First-principles data

Within r²SCAN, La$_{2}$Ni$_{4}$AgSb$_{3}$ (P$\bar{4}$m2) is found to have an electronic density of states at the Fermi level N(E$_{F}$) of 0.44 per eV per atom.
Within r²SCAN, WRuRhIr (Pmmm) is found to have an electronic density of states at the Fermi level N(E$_{F}$) of 0.40 per eV per atom.
MgGa4Sn (P-1) was studied in r²SCAN, where its electronic density of states at the Fermi level N(E$_{F}$) equals 0.31 per eV per atom.
Within r²SCAN, CaSc$_{4}$In$_{5}$ (P4/mmm) is found to have an electronic density of states at the Fermi level N(E$_{F}$) of 0.58 per eV per atom.